We ran r2SCAN+rVV10 on Rb3MgCd2Cl9 [P-3m1] and found that its energy above hull is 18 meV/atom, its cohesive energy is 3.22 eV/atom and its density is 3.43 g/cm³.

We ran r2SCAN meta-GGA on delafossite AgO2Yb and found that its energy above hull is 0.0 meV/atom, its cohesive energy is 4.88 eV/atom, its density is 8.23 g/cm³ and its formation energy with spin-orbit coupling is -2.267 eV/atom.